Simulation summary

r2SCAN run on B6O (R-3m) finished: cell volume V (hexagonal axes) = 307.0 Å³, number of formula units Z = 6
r2SCAN+rVV10 run on rhombohedral Sb2Te3 (R-3m) finished: unit cell volume (hexagonal axes, Z = 3) = 494.0 Å³
HISS run on orthorhombic Au5W (Cmmm) finished: unit cell volume (Z = 2) = 204.5 Å³, volume per atom = 17.04 Å³
PBEsol run on orthorhombic NbWHfN3 (Imm2) finished: conventional cell volume (12 atoms) = 128.2 Å³
PBEsol run on orthorhombic TiLaNO2 (Pmma) finished: unit cell volume (Z = 2) = 120.7 Å³
r2SCAN run on cubic Rh7Sc4As6 (Im-3m) finished: volume of the unit cell (Z = 2) = 539.6 Å³
PBEsol run on cubic AlGe2TaO6 (Fm-3m) finished: cell volume = 448.4 Å³, number of formula units Z = 4
PBEsol run on monoclinic ZrHfCa2As4 (P2/m) finished: cell volume V (8 atoms) = 176.8 Å³
MACE-MPA-0 (machine-learned potential) run on orthorhombic Ga2GeTe (Aem2) finished: unit cell volume = 873.8 Å³, number of formula units Z = 8, volume per atom = 27.31 Å³
r2SCAN+rVV10 run on rhombohedral TiNiN2 (R-3m) finished: unit cell volume (hexagonal axes, Z = 3) = 110.3 Å³
r2SCAN+rVV10 run on rhombohedral Sc2GeSe5 (R-3m) finished: cell volume V (hexagonal axes, 24 atoms) = 613.0 Å³
r2SCAN run on trigonal Hf3ZrC2Sn2 (P3m1) finished: cell volume (8 atoms) = 140.1 Å³
revPBE+D3(BJ) run on hcp Tl finished: unit-cell volume = 59.11 Å³, number of atoms in the cell = 2, volume per atom = 29.56 Å³
PBEsol run on monoclinic Cu7Ti2 (C2/m) finished: volume of the unit cell (18 atoms) = 225.2 Å³
rigid-ion Morse (force field) run on monoclinic Gd2Ge2O7 (C2/m) finished: unit-cell volume (22 atoms) = 323.6 Å³
HSE06 run on ScGaO3 (C2/m) finished: cell volume V (Z = 4) = 268.1 Å³
rVV10 run on monoclinic In2Li2GeS6 (Cc) finished: unit cell volume (Z = 4) = 1013 Å³, volume per atom = 23.03 Å³
r2SCAN+rVV10 run on orthorhombic AuYCaTe3 (Cmcm) finished: unit-cell volume (Z = 4) = 691.7 Å³
vdW-DF-cx run on trigonal Mo2Ti2Se5Te3 (P3m1) finished: volume of the unit cell = 276.9 Å³, number of formula units Z = 1
r2SCAN run on Ca2ZnH6 (I4/mmm) finished: unit cell volume (Z = 2) = 180.7 Å³
HSE12+SOC run on Nb5Mo (Cmmm) finished: cell volume V = 208.8 Å³, number of atoms in the cell = 12
SevenNet-l3i5 (machine-learned potential) run on tetragonal Ta2LiRbO6 (P4/mmm) finished: cell volume = 129.6 Å³, number of formula units Z = 1
HSE06 run on rhombohedral Lu2C3N6 (R-3c) finished: cell volume V (hexagonal axes) = 1019 Å³, number of formula units Z = 6, volume per atom = 15.43 Å³
PBEsol run on tetragonal ZrHfPb2O6 (P4/mmm) finished: unit cell volume = 140.4 Å³, number of formula units Z = 1, volume per atom = 14.04 Å³